Fe3Co4Al (space group Im-3m, cubic) by GGA-PBE -> unit cell volume 185.1 Å³, number of formula units Z 2
Hf2CTe2 (space group I4/mmm, tetragonal) by DFT-LDA -> unit cell volume 241.3 Å³, number of formula units Z 2
Cu2Cr3NbS8 (space group P2221) by r²SCAN -> unit cell volume (Z = 2) 491.1 Å³
MoRu3Ge2 (space group P4/mmm) by rSCAN -> unit cell volume (Z = 1) 83.40 Å³
BaNiF6 (space group R-3) by GGA-PBEsol -> unit cell volume (hexagonal axes, Z = 3) 328.1 Å³, volume per atom 13.67 Å³
Bi5GaSe4Te5 (space group P3m1, trigonal) by SevenNet-0+D3(BJ) (machine-learned potential) -> unit cell volume (Z = 1) 451.3 Å³
Cu3Nb7O19 (space group P63/m) by r²SCAN -> unit cell volume 680.3 Å³, number of formula units Z 2
Hf2Zn3Al (space group Pmm2) by r²SCAN -> unit cell volume (6 atoms) 100.1 Å³
Sr4Se3 (space group R-3m, rhombohedral) by r2SCAN+rVV10 -> unit cell volume (hexagonal axes, Z = 3) 721.1 Å³
La2FeScO6 (space group P4/mmm, tetragonal) by GGA-PBEsol -> unit cell volume (10 atoms) 120.2 Å³
Al2Co (space group P-3m1, trigonal) by EAM (force field) (remark: doubtful: it relaxed to a cell whose proportions differ from the given one's by over 8%) -> unit cell volume 41.38 Å³, number of formula units Z 1
ordered Mg0.5Zn0.5 (space group Pm-3m, cubic) by AM05 -> unit cell volume 34.72 Å³, number of atoms in the cell 2
Y2Ni3TlGe4 (space group P-4m2, tetragonal) by HSE -> unit cell volume (10 atoms) 173.0 Å³, volume per atom 17.30 Å³
Sr2AuSb (space group Fm-3m, cubic) by r²SCAN -> unit cell volume (16 atoms) 490.7 Å³
InGa3Sb4 (space group P-43m) by HSE06+D3 -> unit cell volume 231.9 Å³, number of atoms in the cell 8
TiNb2Bi (space group Ama2, orthorhombic) by r²SCAN -> unit cell volume 303.4 Å³, number of formula units Z 4, volume per atom 18.96 Å³
Zr2CoAl8 (space group P4/mmm) by GGA-PBEsol -> unit cell volume (11 atoms) 178.2 Å³
ordered AuZn0.75Cd0.25 (space group R-3m, rhombohedral) by AM05 -> unit cell volume (hexagonal axes) 384.3 Å³, number of atoms in the cell 24, volume per atom 16.01 Å³
Mo4WRu (space group P4/mmm, tetragonal) by MACE-MPA-0 (machine-learned potential) -> unit cell volume 92.92 Å³, number of atoms in the cell 6, volume per atom 15.49 Å³
TaTiSi4 (space group C2/m, monoclinic) by HISS -> unit cell volume 169.2 Å³, number of formula units Z 2
BaThCd4 (space group P6/mmm, hexagonal) by r²SCAN -> unit cell volume (6 atoms) 180.8 Å³
Ba2Cu2HfSe5 (space group C2/m, monoclinic) by r²SCAN -> unit cell volume 502.2 Å³, number of formula units Z 2
V (space group Im-3m, cubic) by DFT-LDA -> unit cell volume 25.19 Å³, number of atoms in the cell 2
In7V8WO32 (space group C2/m, monoclinic) by r²SCAN -> unit cell volume (Z = 2) 1295 Å³